r2SCAN+U gives LiMn$_2$O$_{10}$P$_2$ (P1, #1) an average volume per atom of 10.6 Å³ per atom. r²SCAN gives Mn$_2$CrSbN (P4/mmm, #123) an elastic stiffness C11 of 167 GPa, an elastic stiffness C12 of 58.5 GPa, an elastic stiffness C13 of 48.6 GPa, an elastic stiffness C33 of 178 GPa, an elastic stiffness C44 of 47.7 GPa and an elastic stiffness C66 of 54.3 GPa.